wurtzite MgTe (space group P63mc); PBE+D3(BJ); unit cell volume (Z = 2) 131.9 Å³
HfGeSi2O8 (space group P3); DFT (r2SCAN); conventional cell volume 223.2 Å³; number of formula units Z 1
rhombohedral YGaCO (space group R-3m); DFT (LDA); volume of the conventional unit cell (hexagonal axes, Z = 6) 314.6 Å³
tetragonal LiMgLaPd2 (space group I-4m2); vdW-DF-cx; unit cell volume 201.6 Å³; number of formula units Z 2
rhombohedral TiTa (space group R-3m); EAM (force field); cell volume V (hexagonal axes, Z = 3) 106.5 Å³
rhombohedral K2BaW2O8 (space group R-3m); DFT (r2SCAN); unit cell volume (hexagonal axes, 39 atoms) 675.9 Å³
orthorhombic KLaZr2O6 (space group Pmm2); MACE-MPA-0 (machine-learned potential); unit cell volume (Z = 1) 147.5 Å³
312 MAX phase Ti3GeC2; r2SCAN+rVV10; unit cell volume 146.3 Å³; number of atoms in the cell 12